Calculated properties

Sr$_2$Pb$_2$Cu$_2$RuO$_8$Cl [P4/mmm, no. 123] | r2SCAN+U | magnitude of the Cu spin magnetic moment with spin-orbit coupling 0.62 μ_B | magnitude of the Ru spin magnetic moment with spin-orbit coupling 1.41 μ_B
Zr$_3$Fe$_2$Ir [P4/mmm, no. 123] | r2SCAN | magnitude of the Fe spin magnetic moment with spin-orbit coupling 1.83 μ_B | net spin magnetisation including spin-orbit coupling 1.42 μB per formula unit
MnAuZn$_2$ [I$\bar{4}$m2, no. 119] | r2SCAN | magnitude of the Mn spin magnetic moment with spin-orbit coupling 3.98 μ_B | net spin magnetisation including spin-orbit coupling 4.01 μB per formula unit
V4Rh4Pt5 [I4/m] | r2SCAN | magnitude of the V spin magnetic moment with spin-orbit coupling 0.87 μ_B
PdPaS$_3$ [P2$_1$/c, no. 14] | r2SCAN | magnitude of the Pd spin magnetic moment with spin-orbit coupling 0.26 μ_B
ScTi$_2$Ta [P4/mmm, no. 123] | r2SCAN | magnitude of the Sc spin magnetic moment with spin-orbit coupling 0.32 μ_B | net spin magnetisation including spin-orbit coupling 1.04 μB per formula unit
C15 HfFe2 [Fd-3m] | r2SCAN | magnitude of the Hf spin magnetic moment with spin-orbit coupling 0.57 μ_B | magnitude of the Fe spin magnetic moment with spin-orbit coupling 2.45 μ_B | net spin magnetisation including spin-orbit coupling 3.65 μB per formula unit
HfNiIrPt [Pmmm] | r2SCAN | magnitude of the Ni spin magnetic moment with spin-orbit coupling 0.54 μ_B | magnitude of the Ir spin magnetic moment with spin-orbit coupling 0.17 μ_B | net spin magnetisation including spin-orbit coupling 0.65 μB per formula unit